Calculated properties

We ran r2SCAN on Fe2AgGe (#147) (remark: the magnetic order is undecided) and found that its total spin moment per formula unit is 4.79 μB. When B2 ScRu (#221) is calculated with r2SCAN, the total spin moment per formula unit is 0.00 μB. When Sr2In5Al (P4/mmm) is calculated with r2SCAN, the total spin moment per formula unit is 0.00 μB. We ran PBE on Li2CoW2O8 (#2) and found that its total spin moment per formula unit is 0.00 μB.